Computed values

CMn6W6 (space group Fd-3m, cubic) | DFT-r2SCAN | W–C nearest-neighbor distance: 2.16 Å | distance between nearest manganese atoms: 2.38 Å